Computed values

Q: What does vdW-DF-C09 give for Al2NP [R3m]?
A: The C44 is 49.44 GPa, the polycrystalline Poisson's ratio ν (Hill average) is 0.287, the hardness (Vickers, empirical estimate) is 8.312 GPa, the polycrystalline P-wave velocity is 8.280 km s⁻¹, the isotropic aggregate VS is 4.527 km s⁻¹ and the θD^el is 605.5 K.

Task: estimate the HSE06 result for Th₂N₂Se [P3̄m1, no. 164].
Answer: magnetic moment 0.00 μ_B/atom

Q: What does PBEsol give for ordered SnSe₀.₂₅Te₀.₇₅ [R3̄m, no. 166]?
A: The calculated band gap is 0.00 eV.

Task: estimate the PBE result for Ir₃Pt [P6̄m2, no. 187].
Answer: volume 14.8 Å³/atom

Task: estimate the r2SCAN result for TaAs(110) [I4₁md, no. 109] (film 6.1 angstroms in thickness).
Answer: surface energy 1.96 J/m²

Q: What does PBEsol give for AlBNP [P3m1] (at 2 GPa)?
A: The lowest Γ-point phonon frequency excluding acoustic modes (imaginary reported as negative) is 176.1 cm-1, the average lattice thermal conductivity at 300 K is 203.6 W/mK, the lattice thermal conductivity perpendicular to the c axis at 300 K is 242.3 W/mK, the c-axis lattice thermal conductivity at 300 K is 126.3 W/mK and the isotropic average of the lattice thermal conductivity tensor at 300 K in the absence of isotopic disorder is 208.3 W/mK.

Q: What does PBEsol give for AgCuAl₃ [P3m1, no. 156] (remark: without LO-TO splitting)?
A: The maximum zone-center phonon frequency (no LO-TO splitting) is 336 cm-1.

Task: estimate the PBE result for Ti₃Ni₄Sb₄ [I4̄2m, no. 121].
Answer: magnetic moment 0.00 μ_B/atom